1. ZnBa3Si3 [Imm2, No. 44]: DFT (r2SCAN) real part of the dielectric function at 633 nm 6.6, ε″(633 nm) 11
2. Hf3Te4 [P63/m, No. 176]: r²SCAN+rVV10 real part of the dielectric function at 633 nm 5.1, ε″(633 nm) 6.6
3. InIrTiMg [P4mm, No. 99]: DFT (r2SCAN) real part of the dielectric function at 633 nm 3.2, ε″(633 nm) 22
4. BiMg4 [I4/m, No. 87]: DFT (r2SCAN) real part of the dielectric function at 633 nm -22, ε″(633 nm) 25
5. Sn2In3Mg8 [Cmmm, No. 65]: DFT (r2SCAN) real part of the dielectric function at 633 nm 6.3, ε″(633 nm) 38
6. Au2IrLa5 [Pbam, No. 55]: DFT (r2SCAN) real part of the dielectric function at 633 nm -8.1, ε″(633 nm) 15
7. Au8GeSb2 [C2/m, No. 12]: DFT (r2SCAN) real part of the dielectric function at 633 nm -20, ε″(633 nm) 22
8. Ni3Ge2 [Pmma, No. 51]: DFT (r2SCAN) real part of the dielectric function at 633 nm -5.0, ε″(633 nm) 15
9. InPdLa2 [P4/mmm, No. 123]: DFT (r2SCAN) real part of the dielectric function at 633 nm -3.8, ε″(633 nm) 20
10. Ba3LaO4 [C2/m]: DFT (r2SCAN) real part of the dielectric function at 633 nm 0.80, ε″(633 nm) 0.30
11. Ga2Pd2Ca [P4/nmm, No. 129]: DFT (r2SCAN) real part of the dielectric function at 633 nm -16, ε″(633 nm) 12
12. Al4AuBa2Ge3 [P-4m2, No. 115]: DFT (r2SCAN) real part of the dielectric function at 633 nm 1.0, ε″(633 nm) 19